## monoclinic Pt₂SSeTe₂ [Pm, #6]
rev-vdW-DF2 results
cell volume: 131.3 Å³
number of formula units Z: 1
volume per atom: 21.88 Å³

## rhombohedral AgLaO₃ [R3̄c, #167]
HSE06 results
cell volume (hexagonal axes): 401.6 Å³
number of atoms in the cell: 30
volume per atom: 13.39 Å³